First-principles data

| formula | symmetry | functional | E_hull [meV atom⁻¹] | mass density [g cm⁻³] | ΔE_f with SOC [eV atom⁻¹] |
|---|---|---|---|---|---|
| Cl₆MgMnPb | P3̄1c, no. 163 | r²SCAN+U+rVV10 | 21 | 3.67 | -1.669 |